We ran DFT-r2SCAN on ZrTa3Si4C8 (space group No. 1) and found that its mean distance from Zr to its 5 nearest neighbours is 2.251 Å.